DFT results

formula; space group; theory; result
LaLu₂Cu; P4mm; WC; "unit cell volume (Z = 1) 99.90 Å³; volume per atom 24.97 Å³"
Nb₃Rh; Fm-3m; r2SCAN; "unit cell volume 267.4 Å³; number of atoms in the cell 16"
half-Heusler HfPdSn; F-43m; r2SCAN; volume of the unit cell (12 atoms) 252.2 Å³
V₂Ga₃; C2/m; r2SCAN; "unit cell volume 142.6 Å³; number of formula units Z 2"
Ag₃NbSbO₂(PO₄)₃; Cc; r2SCAN; unit cell volume (88 atoms) 1154 Å³
InGaN₂; R3m; TPSS; volume of the conventional unit cell (hexagonal axes, 12 atoms) 165.2 Å³
InGa₃As₃Sb; P3m1; r2SCAN; "volume of the conventional unit cell 205.8 Å³; number of formula units Z 1"
Na₂MnGe₂Se₆; I4/mcm; r2SCAN+rVV10; volume of the unit cell (Z = 4) 1139 Å³
Ba₂VOF₆; Cc; PBE+U; unit cell volume (40 atoms) 634.4 Å³
In₂GaAl₃Sb₅As; Cm; PBEsol; "unit cell volume 714.2 Å³; number of formula units Z 2"
FeCu₄CoAl₆; Amm2; PET-OMat-S (machine-learned potential); volume of the unit cell (Z = 2) 305.4 Å³
C6H8FNSe2; P41; r2SCAN+D3(BJ)-ATM; volume of the conventional unit cell (72 atoms) 754.7 Å³
Ba₄Nb₂O₉; P6₃/m; PBEsol; "conventional cell volume 524.1 Å³; number of atoms in the cell 30"
In3As2Sb; Imm2; PBEsol; "unit-cell volume 363.3 Å³; number of atoms in the cell 12; volume per atom 30.27 Å³"
MgZn₃O₄; R-3m; PBE; "cell volume (hexagonal axes) 240.4 Å³; number of formula units Z 3; volume per atom 10.02 Å³"
KAg2RhF6; R-3; r2SCAN; "unit cell volume (hexagonal axes) 465.3 Å³; number of formula units Z 3; volume per atom 15.51 Å³"